formula & space group & functional & result \\
\hline
Sr$_2$Zn$_2$Ge & C2/m, No. 12 & DFT (r2SCAN) & unscreened free-carrier plasma energy ħω_p 2.24 eV; smallest eigenvalue of the unscreened plasma frequency tensor 1.76 eV; lowest plasmon energy 11.06 eV; solar absorptance of an opaque sample 51 %; luminous transmittance T$_{lum}$ for a 10 nm thin film 34 %; spectral width of the hyperbolic regime 0.00 eV \\
Sr4Mg3 & I4/mmm & DFT (r2SCAN) & unscreened free-carrier plasma energy ħω_p 3.45 eV; lowest plasmon energy 8.47 eV; −ε′/ε″ (633 nm) 1.2; solar absorptance of an opaque sample 29 %; luminous transmittance T$_{lum}$ for a 10 nm thin film 49 %; spectral width of the hyperbolic regime 0.00 eV \\
SrPtCuSb$_2$ & P4/nmm, No. 129 & DFT (r2SCAN) & unscreened free-carrier plasma energy ħω_p 4.05 eV; smallest eigenvalue of the unscreened plasma frequency tensor 2.80 eV; lowest plasmon energy 13.80 eV; solar absorptance of an opaque sample 49 %; luminous transmittance T$_{lum}$ for a 10 nm thin film 49 %; spectral width of the hyperbolic regime 0.00 eV \\
YSc$_3$ & P6$_3$/mmc, No. 194 & DFT (r2SCAN) & unscreened free-carrier plasma energy ħω_p 2.63 eV; smallest eigenvalue of the unscreened plasma frequency tensor 2.14 eV; lowest plasmon energy 7.52 eV; solar absorptance of an opaque sample 45 %; luminous transmittance T$_{lum}$ for a 10 nm thin film 25 %; spectral width of the hyperbolic regime 0.00 eV \\
Nb$_5$VRu$_6$ & Immm, No. 71 & DFT (r2SCAN) & unscreened free-carrier plasma energy ħω_p 3.98 eV; smallest eigenvalue of the unscreened plasma frequency tensor 3.36 eV; lowest plasmon energy 10.73 eV; solar absorptance of an opaque sample 37 %; luminous transmittance T$_{lum}$ for a 10 nm thin film 10 %; spectral width of the hyperbolic regime 0.00 eV \\
HfPd$_8$ & I4/mmm, No. 139 & DFT (r2SCAN) & unscreened free-carrier plasma energy ħω_p 5.13 eV; smallest eigenvalue of the unscreened plasma frequency tensor 4.98 eV; lowest plasmon energy 8.67 eV; −ε′/ε″ (633 nm) 0.15; solar absorptance of an opaque sample 36 %; luminous transmittance T$_{lum}$ for a 10 nm thin film 24 % \\
Mg$_2$AuBi & P4/mmm, No. 123 & DFT (r2SCAN) & unscreened free-carrier plasma energy ħω_p 8.15 eV; smallest eigenvalue of the unscreened plasma frequency tensor 7.10 eV; lowest plasmon energy 12.18 eV; −ε′/ε″ (633 nm) 1.9; solar absorptance of an opaque sample 19 %; luminous transmittance T$_{lum}$ for a 10 nm thin film 31 % \\
Ca$_{12}$Au$_6$Al & Im$\bar{3}$, No. 204 & DFT (r2SCAN) & unscreened free-carrier plasma energy ħω_p 2.24 eV; lowest plasmon energy 9.28 eV; −ε′/ε″ (633 nm) 0.67; solar absorptance of an opaque sample 37 %; luminous transmittance T$_{lum}$ for a 10 nm thin film 44 %; ⟨ε$_2$^inter⟩ (800–2500 nm) 37 \\
HfCoIn & Cmcm, No. 63 & DFT (r2SCAN) & unscreened free-carrier plasma energy ħω_p 4.31 eV; smallest eigenvalue of the unscreened plasma frequency tensor 2.41 eV; lowest plasmon energy 14.12 eV; solar absorptance of an opaque sample 42 %; luminous transmittance T$_{lum}$ for a 10 nm thin film 23 %; spectral width of the hyperbolic regime 0.00 eV \\
Y$_2$CuAg & P4/mmm, No. 123 & DFT (r2SCAN) & unscreened free-carrier plasma energy ħω_p 4.73 eV; smallest eigenvalue of the unscreened plasma frequency tensor 4.51 eV; lowest plasmon energy 11.73 eV; −ε′/ε″ (633 nm) 0.53; solar absorptance of an opaque sample 38 %; luminous transmittance T$_{lum}$ for a 10 nm thin film 49 % \\
La$_2$PtZn$_3$Al$_4$ & P$\bar{4}$m2, No. 115 & DFT (r2SCAN) & unscreened free-carrier plasma energy ħω_p 4.47 eV; smallest eigenvalue of the unscreened plasma frequency tensor 4.14 eV; lowest plasmon energy 13.21 eV; −ε′/ε″ (633 nm) 0.09; solar absorptance of an opaque sample 40 %; luminous transmittance T$_{lum}$ for a 10 nm thin film 22 % \\
TaNbNiPt & P4mm, No. 99 & DFT (r2SCAN) & unscreened free-carrier plasma energy ħω_p 4.75 eV; smallest eigenvalue of the unscreened plasma frequency tensor 3.88 eV; lowest plasmon energy 15.98 eV; solar absorptance of an opaque sample 41 %; luminous transmittance T$_{lum}$ for a 10 nm thin film 15 %; spectral width of the hyperbolic regime 0.00 eV \\